DFT results

Within DFT-PBE, Zn5Se4Te in I-4m2 is found to have a unit cell volume (20 atoms) of 492.9 Å³ and a volume per atom of 24.65 Å³.